DFT results

melt-quenched amorphous Si0.66Al0.12P0.12Y0.1O1.95
functional: r2SCAN+rVV10
remark: a learned potential made the glass; this method failed its lab check; its conductivities tend to be low
harmonic Allen-Feldman heat conductivity at 300 K: 0.816 W/(m K)
thermal diffusivity at 300 K: 0.458 mm²/s

ScInN2 (space group Pna21)
functional: r2SCAN, harmonic
upper limit of the r2SCAN phonon spectrum: 685 cm^-1
lowest cell-doubling phonon frequency (r2SCAN, negative if imaginary): 71 cm^-1
ω_upper/ω_lower of the lowest phonon gap (r2SCAN, 1 if none): 1.34
harmonic vibrational heat capacity per unit volume at 298 K calculated with r2SCAN: 2.111 MJ/(m³·K)

Cu-Au-Al compound CuAuAl (space group #40)
functional: r2SCAN
worst-axis resistivity scaling figure of merit ρ_0 × λ: 12.2 ×10⁻¹⁶ Ω m²

lanthanum niobium oxide La5Nb2O12 (space group #12), [100] axis strained uniaxially by +0.75%
functional: PBEsol
volume: 15 Å³/atom

zirconium tin carbide Zr3SnC (space group #63)
functional: r2SCAN
single-crystal elastic constant C11: 234 GPa
single-crystal elastic constant C12: 102 GPa
single-crystal elastic constant C13: 92.3 GPa
single-crystal elastic constant C22: 152 GPa
single-crystal elastic constant C23: 94.0 GPa
single-crystal elastic constant C33: 267 GPa

sodium niobium sulfide NaNbS6 (space group #9), T/K = 300
functional: r2SCAN
median speed of heat-carrying phonons along the lowest-κ direction: 1.5 km/s
median τ of heat-carrying phonons along the direction of lowest κ: 9.5 ps

nickel copper germanide NiCu4Ge (space group #11)
functional: r2SCAN
volumetric mass density: 9.12 g/cm^3
E_hull (compound itself excluded from the hull): 43 meV atom⁻¹
cohesive energy per atom: 4.06 eV atom⁻¹
Fermi-level density of states: 0.31 per eV per atom

C8H6BrCl3O (space group #2)
functional: r2SCAN+rVV10 shifted to the HSE06 gap
lowest photon energy with direct absorption coefficient α_dir ≥ 1 μm⁻¹: 4.78 eV
computed absorption onset relative to the band gap: 0.08 eV
lowest photon energy with direct absorption coefficient α_dir ≥ 10 μm⁻¹: 4.88 eV
α_direct at λ = 589 nm: 0.00 per μm
theoretical maximum power conversion efficiency of a 0.5 μm thick solar cell from direct absorption: 0.0 %

zirconium monochloride (space group #164)
functional: r2SCAN+rVV10
B_0: 47 GPa

W2Ga5 (space group P4/mbm), (110) surface, ending in WGa2 over 2 Ga
functional: r2SCAN
vacuum work function: 4.9 eV

Ag2BeSiSe4 (space group #82), H_i center, optimal growth conditions for forming the defect
functional: r2SCAN with HSE06 band edges
formation energy at the VBM for charge state +1: 0.67 eV
formation energy at the VBM for charge state 0: 2.44 eV
formation energy at the VBM for charge state -1: 3.24 eV

Ba2PtIn (space group Cm)
functional: r2SCAN+rVV10
5p orbital population per Ba atom (occupied states): 6.0
occupied Ba 5p band center relative to the Fermi level: -14.17 eV
5d orbital population per Pt atom (occupied states): 9.3
occupied Pt 5d band center relative to the Fermi level: -2.95 eV
5s orbital population per In atom (occupied states): 1.6
occupied In 5s band center relative to the Fermi level: -5.52 eV

scheelite-type lutetium orthovanadate (space group #88)
functional: PBEsol
length of lattice vector a: 4.954 Å
cell length c: 10.94 Å

stannite Cu2HgGeS4 (space group #121), Cr_Cu center, optimal growth conditions for forming the defect
functional: r2SCAN with HSE06 band edges
midgap formation energy: 1.49 eV

gallium aluminum nitride GaAl3N4 (space group #166)
functional: r2SCAN
volume: 9 Å³/atom

lanthanum rhodium phosphide LaRh3P (space group #107)
functional: r2SCAN
G-modulus: 48.4 GPa
modulus of elasticity: 132 GPa
Poisson's coefficient ν: 0.37
volumetric mass density: 9.18 g/cm^3
bulk modulus under hydrostatic loading: 164 GPa
universal anisotropic index: 0.46